Formula, Space group, Functional, Result
TlWBr6, C2/c, r2SCAN+U+rVV10, mean Bader charge (Tl) 0.72 e; mean Bader charge (W) 2.00 e; mean Bader charge (Br) -0.45 e
GdOS, Cmce, r2SCAN, field gradient Vzz (Gd) 12.0 ×10²¹ V/m²; field gradient's asymmetry (Gd) 0.54; quadrupole coupling size (Gd) 367 MHz; highest NQR line (Gd) 192 MHz; field gradient Vzz (O) 0.94 ×10²¹ V/m²; field gradient's asymmetry (O) 0.83
CsO4Br, F-43m, r2SCAN, lowest optical phonon at the zone centre (negative if imaginary) 19.76 cm⁻¹
Ru2Rh3, P-3m1, r2SCAN, shear modulus 174 GPa; Young's modulus 437 GPa
Rb8Br5Cl3, R-3m, r2SCAN+rVV10, "electrons per atom (filled shells, Rb 4p) 6.0; band centre from the valence band top (filled shells, Rb 4p) -8.63 eV; electrons per atom (filled shells, Br 4p) 5.8; band centre from the valence band top (filled shells, Br 4p) -0.33 eV; electrons per atom (filled shells, Cl 3p) 5.8; band centre from the valence band top (filled shells, Cl 3p) -0.76 eV"
Fr3CsBr4F4, Amm2, r2SCAN, mean electron mass 1.26 m_e
BaGa2S2Te2, Cccm, r2SCAN, mean electronic relative permittivity 5.823; long-wavelength refractive index (mean over directions) 2.413
KPbPS4, Pnma, r2SCAN+rVV10, mean electron mass 0.81 m_e